First-principles data

## V4CuAlC2 [P-6m2]
DFT (r2SCAN) results
distance to the convex hull: 86 meV atom⁻¹
crystal binding energy relative to isolated atoms: 5.61 eV/atom
density of states at the Fermi level: 0.59 per eV per atom
band-structure Sommerfeld coefficient γ_band: 11.20 mJ/(mol K²)
mass per unit volume: 5.71 g/cm³